[r2SCAN meta-GGA] LaYAg2 (P4/mmm): ρ × λ (worst axis) = 15.0 ×10⁻¹⁶ Ω m²
[r2SCAN meta-GGA] Ag2Ni4Si7 (C2/m): ρ × λ (worst axis) = 58.3 ×10⁻¹⁶ Ω m²